| formula | space group | functional | result |
|---|---|---|---|
| BaMgAuGa2 | Imm2, No. 44 | r²SCAN | unit cell volume 236.5 Å³; number of formula units Z 2 |
| ordered Sn0.5Ge0.5Se0.5Te0.5 | Pm, No. 6 | r²SCAN+rVV10 | unit cell volume 224.4 Å³; number of atoms in the cell 8; volume per atom 28.05 Å³ |
| Ba5Se3Cl4 | R-3m | r²SCAN+rVV10 | unit cell volume (hexagonal axes) 1228 Å³; number of atoms in the cell 36 |
| calcite LuBO3 | R-3c | PBE0 | unit cell volume (hexagonal axes) 340.8 Å³; number of atoms in the cell 30 |
| YCo2Ge2 | I4/mmm, No. 139 | GGA-PBEsol | unit cell volume 152.0 Å³; number of atoms in the cell 10 |
| B2AlN3 | P3m1 | PET-OMAD-S (machine-learned potential) | unit cell volume 88.52 Å³; number of formula units Z 2 |
| CaMgSn2P4 | I-4, No. 82 | r²SCAN | unit cell volume (16 atoms) 430.9 Å³ |
| InGaAlAs3 | Fdd2 | GGA-PBEsol | unit cell volume 2355 Å³; number of formula units Z 16; volume per atom 24.53 Å³ |
| HgZn3S3Se | R3m, No. 160 | BEEF-vdW | unit cell volume (hexagonal axes) 553.3 Å³; number of formula units Z 3 |
| Ba3Sr2Ti5O15 | C2/m, No. 12 | PBE0 | unit cell volume 613.5 Å³; number of formula units Z 2; volume per atom 12.27 Å³ |
| orthorhombic SiS2 | - | r²SCAN | unit cell volume (Z = 4) 318.6 Å³ |
| EuPt4Sn4 | P63/mmc, No. 194 | PBE+U | unit cell volume 407.5 Å³; number of atoms in the cell 18 |
| Mo | Fddd, No. 70 | r²SCAN | unit cell volume (8 atoms) 127.3 Å³ |
| TlMnOSe | P4/nmm, No. 129 | r²SCAN | unit cell volume (Z = 2) 175.2 Å³ |
| SiGeC14 | Imm2, No. 44 | GFN1-xTB (tight binding) | unit cell volume 227.0 Å³; number of formula units Z 2; volume per atom 7.094 Å³ |
| NbW | Cmmm, No. 65 | GGA-PBE | unit cell volume 67.56 Å³; number of formula units Z 2; volume per atom 16.89 Å³ |
| Co6BSnPb | F-43m, No. 216 | GGA-PBEsol | unit cell volume 424.6 Å³; number of atoms in the cell 36 |
| Ti2IrCu | P4/mmm | PET-OMat-S (machine-learned potential) | unit cell volume (Z = 1) 58.89 Å³ |
| Li2TaNbO6 | R-3, No. 148 | LDA | unit cell volume (hexagonal axes) 307.8 Å³; number of formula units Z 3 |
| CaICl3 | Cm, No. 8 | r²SCAN+rVV10 | unit cell volume 308.1 Å³; number of formula units Z 2 |
| Ba3CaSn2O8 | P-3m1, No. 164 | GGA-PBEsol | unit cell volume 244.3 Å³; number of formula units Z 1 |
| YMgInS4 | Imma, No. 74 | r²SCAN | unit cell volume 654.9 Å³; number of atoms in the cell 28 |
| LaAuPb | F-43m | r²SCAN | unit cell volume 350.0 Å³; number of atoms in the cell 12 |
| Fe3Co2Ga3 | R3m, No. 160 | r²SCAN | unit cell volume (hexagonal axes) 290.6 Å³; number of atoms in the cell 24; volume per atom 12.11 Å³ |